Calculated properties

Ca$_2$Ru$_2$CAs$_2$ in C2/m by r²SCAN => imaginary part of the dielectric constant due to interband transitions at 3 eV 9.6, imaginary part of the dielectric constant due to interband transitions at 5 eV 7.2